Calculated properties

## Y₃CoGa₃Sn₂ (#189)
DFT-r2SCAN results
remark: metallic, and in good metals electrons carry most of the heat
B/G ratio: 1.63
speed of longitudinal sound waves: 4.40 km s⁻¹
shear sound velocity: 2.56 km s⁻¹
Debye sound velocity vD: 2.84 km s⁻¹
Debye temperature: 304 K
minimum lattice contribution to the thermal conductivity: 0.69 W/mK

## Ca₄AlSn₃ (#140)
DFT-PBEsol results
volume per atom: 26.9 Å³/atom

## In2ScAl5N8 (Cm)
DD-r²SCANH results
theoretical band gap Eg: 3.80 eV

## Cu₂FeO₂(BO₃) (#14)
r²SCAN+U results
formation energy: -1.57 eV per atom

## Bi₂Nb₃Se₆ (#193)
r²SCAN+rVV10 results
Se 4p PDOS per atom integrated over occupied states: 4.4
normalized first moment of the occupied Se 4p projected density of states about EF: -3.36 eV

## Ta4NbC4 (I4/m)
DFT-r2SCAN results
formation energy: -0.70 eV per atom

## Cs₂CaMgSb₂ (#115)
r²SCAN+rVV10 results
Vzz at the Sb nucleus: -17.2 ×10²¹ V/m²
Sb-site field-gradient asymmetry parameter: 0.70
modulus of the antimony nuclear quadrupole coupling e²Qq/h: 226 MHz
highest pure quadrupole resonance frequency of antimony: 62.7 MHz

## Rb₂CuTaTe₄ (#70)
r²SCAN+rVV10 results
convex hull distance ΔE_hull: 7 meV/atom
atomisation energy per atom: 3.76 eV per atom
ρ_calc: 5.33 g cm⁻³
formation energy with SOC: -0.742 eV per atom

## Cu₂ZnO₄ (#141)
r²SCAN + spin-orbit coupling results
remark: The undoped crystal's own electrons and holes change the coefficient by 10 μV/K or more up to 10¹⁹ per cm³ at 600 K and up to 10²⁰ at 900 K, and the second set's often at heavier doping and lower temperature too. Those values, of which some even have their sign reversed, hang on the gap, and on giving electrons and holes the same relaxation time. r2SCAN usually makes a gap too narrow. HSE06 gives these bands a gap of 2.26 eV
Seebeck coefficient S (undoped, DOS scattering, 300 K): -718 μV K⁻¹
Seebeck coefficient S (undoped, DOS scattering, 600 K): -456 μV K⁻¹
Seebeck coefficient S (undoped, DOS scattering, 900 K): -331 μV K⁻¹

## PbTeO₃ (#76), antimony-on-tellurium substitution, in the growth that favours it most
r²SCAN with HSE06 band edges results
defect formation energy at the valence band maximum (q = +3): -1.11 eV
defect formation energy at the valence band maximum (q = -1): 2.96 eV

## Ca2Pt4Al3 (Cmce)
DFT-r2SCAN results
bulk modulus B: 125 GPa

## AuRhO₂ (#194)
DFT-r2SCAN results
√⟨u_c²⟩ of Au at 298 K: 0.062 Å
√⟨u_⊥c²⟩ of Au at 298 K: 0.085 Å
√⟨u_c²⟩ of Rh at 298 K: 0.058 Å
√⟨u_⊥c²⟩ of Rh at 298 K: 0.054 Å
√⟨u_c²⟩ of O at 298 K: 0.067 Å
√⟨u_⊥c²⟩ of O at 298 K: 0.070 Å